We ran DFT-r2SCAN on Fe6AlSi (space group P4/mmm) and found that its ħω_p (intraband, unscreened) is 3.92 eV, its lowest volume plasmon energy Ep is 19.57 eV, its plasmonic quality factor −ε1/ε2 at 633 nm is 0.40, its total solar absorptance of an opaque surface is 37 %, its visible light transmittance of a 10 nm film is 22 % and its width of the hyperbolic region is 0.00 eV.